First-principles data

Task: estimate the r²SCAN result for BiPd4 (Imma).
Answer: plasma frequency 2.63 eV, Fermi velocity vF (rms) 2.20 ×10⁵ m/s, product of resistivity and mean free path 18.8 ×10⁻¹⁶ Ω m², minimum plasma energy ħω_p 2.44 eV, largest principal plasma frequency 2.80 eV and electrical resistivity times electron mean free path (ρ·λ) for transport along the best axis 17.2 ×10⁻¹⁶ Ω m²

Task: estimate the r2SCAN+rVV10 result for PdCuTe3 (P2_1/m).
Answer: plasma frequency 2.75 eV, Fermi velocity vF (rms) 4.20 ×10⁵ m/s, product of resistivity and mean free path 29.6 ×10⁻¹⁶ Ω m², minimum plasma energy ħω_p 1.72 eV, largest principal plasma frequency 3.47 eV and electrical resistivity times electron mean free path (ρ·λ) for transport along the best axis 19.4 ×10⁻¹⁶ Ω m²

Q: What does r²SCAN give for Ba4Pd3Zn (Pmm2)?
A: The plasma frequency is 2.55 eV, the Fermi velocity vF (rms) is 3.82 ×10⁵ m/s, the product of resistivity and mean free path is 32.6 ×10⁻¹⁶ Ω m², the minimum plasma energy ħω_p is 2.01 eV, the largest principal plasma frequency is 3.05 eV and the electrical resistivity times electron mean free path (ρ·λ) for transport along the best axis is 25.8 ×10⁻¹⁶ Ω m².

Task: estimate the r²SCAN result for ZrIr3Si2 (C2/m).
Answer: plasma frequency 2.33 eV, Fermi velocity vF (rms) 2.60 ×10⁵ m/s, product of resistivity and mean free path 26.0 ×10⁻¹⁶ Ω m², minimum plasma energy ħω_p 1.64 eV, largest principal plasma frequency 2.75 eV and electrical resistivity times electron mean free path (ρ·λ) for transport along the best axis 19.3 ×10⁻¹⁶ Ω m²

Task: estimate the r²SCAN result for Ga2Au5Ba2 (P4/mmm).
Answer: plasma frequency 5.07 eV, Fermi velocity vF (rms) 8.84 ×10⁵ m/s, product of resistivity and mean free path 17.9 ×10⁻¹⁶ Ω m², minimum plasma energy ħω_p 5.03 eV, largest principal plasma frequency 5.14 eV and electrical resistivity times electron mean free path (ρ·λ) for transport along the best axis 17.7 ×10⁻¹⁶ Ω m²

Task: estimate the r²SCAN result for YbN2H4 (I4_1/amd).
Answer: plasma frequency 1.43 eV, Fermi velocity vF (rms) 1.35 ×10⁵ m/s, product of resistivity and mean free path 74.1 ×10⁻¹⁶ Ω m², minimum plasma energy ħω_p 1.33 eV, largest principal plasma frequency 1.48 eV and electrical resistivity times electron mean free path (ρ·λ) for transport along the best axis 69.0 ×10⁻¹⁶ Ω m²

Task: estimate the r²SCAN result for HfMg14Y (Amm2).
Answer: plasma frequency 4.09 eV, Fermi velocity vF (rms) 5.29 ×10⁵ m/s, product of resistivity and mean free path 17.3 ×10⁻¹⁶ Ω m², minimum plasma energy ħω_p 2.73 eV, largest principal plasma frequency 4.73 eV and electrical resistivity times electron mean free path (ρ·λ) for transport along the best axis 13.4 ×10⁻¹⁶ Ω m²

Q: What does r²SCAN give for Sn2GaMg (Cmmm)?
A: The plasma frequency is 9.07 eV, the Fermi velocity vF (rms) is 13.1 ×10⁵ m/s, the product of resistivity and mean free path is 8.27 ×10⁻¹⁶ Ω m², the minimum plasma energy ħω_p is 8.22 eV, the largest principal plasma frequency is 9.61 eV and the electrical resistivity times electron mean free path (ρ·λ) for transport along the best axis is 7.58 ×10⁻¹⁶ Ω m².

Q: What does r²SCAN give for GaPtMnTi (F-43m)?
A: The plasma frequency is 2.08 eV, the Fermi velocity vF (rms) is 1.94 ×10⁵ m/s and the product of resistivity and mean free path is 23.8 ×10⁻¹⁶ Ω m².

Q: What does r²SCAN give for Co4TiSc (F-43m)?
A: The plasma frequency is 3.71 eV, the Fermi velocity vF (rms) is 2.78 ×10⁵ m/s, the product of resistivity and mean free path is 11.3 ×10⁻¹⁶ Ω m² and the current spin polarisation P is 39 %.

Q: What does r2SCAN+rVV10 give for Bi3Sn2Ba (Pmmn)?
A: The plasma frequency is 3.43 eV, the Fermi velocity vF (rms) is 6.63 ×10⁵ m/s, the product of resistivity and mean free path is 30.7 ×10⁻¹⁶ Ω m², the minimum plasma energy ħω_p is 1.38 eV, the largest principal plasma frequency is 4.67 eV and the electrical resistivity times electron mean free path (ρ·λ) for transport along the best axis is 18.9 ×10⁻¹⁶ Ω m².

Task: estimate the r²SCAN result for Al3Cu2Ca (P6/mmm).
Answer: plasma frequency 5.51 eV, Fermi velocity vF (rms) 8.90 ×10⁵ m/s, product of resistivity and mean free path 15.0 ×10⁻¹⁶ Ω m², minimum plasma energy ħω_p 5.36 eV, largest principal plasma frequency 5.58 eV and electrical resistivity times electron mean free path (ρ·λ) for transport along the best axis 14.7 ×10⁻¹⁶ Ω m²

Task: estimate the r²SCAN result for Ir5Ru3 (Pmm2).
Answer: plasma frequency 6.82 eV, Fermi velocity vF (rms) 5.15 ×10⁵ m/s, product of resistivity and mean free path 6.03 ×10⁻¹⁶ Ω m², minimum plasma energy ħω_p 5.85 eV, largest principal plasma frequency 7.48 eV and electrical resistivity times electron mean free path (ρ·λ) for transport along the best axis 5.05 ×10⁻¹⁶ Ω m²

Task: estimate the r2SCAN+U result for Cr2PtMnO8 (Cmmm).
Answer: plasma frequency 1.47 eV, Fermi velocity vF (rms) 1.86 ×10⁵ m/s, product of resistivity and mean free path 45.7 ×10⁻¹⁶ Ω m², minimum plasma energy ħω_p 1.22 eV, largest principal plasma frequency 1.85 eV and electrical resistivity times electron mean free path (ρ·λ) for transport along the best axis 32.8 ×10⁻¹⁶ Ω m²

Q: What does r²SCAN give for BiIn2Pd8 (C2/m)?
A: The plasma frequency is 4.92 eV, the Fermi velocity vF (rms) is 5.67 ×10⁵ m/s, the product of resistivity and mean free path is 12.5 ×10⁻¹⁶ Ω m², the minimum plasma energy ħω_p is 4.66 eV, the largest principal plasma frequency is 5.26 eV and the electrical resistivity times electron mean free path (ρ·λ) for transport along the best axis is 11.5 ×10⁻¹⁶ Ω m².

Q: What does r²SCAN give for ZrTiSn (I4/mmm)?
A: The plasma frequency is 2.85 eV, the Fermi velocity vF (rms) is 3.49 ×10⁵ m/s, the product of resistivity and mean free path is 22.4 ×10⁻¹⁶ Ω m², the minimum plasma energy ħω_p is 1.60 eV, the largest principal plasma frequency is 3.30 eV and the electrical resistivity times electron mean free path (ρ·λ) for transport along the best axis is 17.0 ×10⁻¹⁶ Ω m².